First-principles data

Task: estimate the DFT-r2SCAN result for LaAuInGa2 in Imm2.
Answer: cell volume 221.4 Å³ and number of formula units Z 2

Task: estimate the DFT-r2SCAN result for hcp Cu in P63/mmc.
Answer: cell volume (2 atoms) 22.98 Å³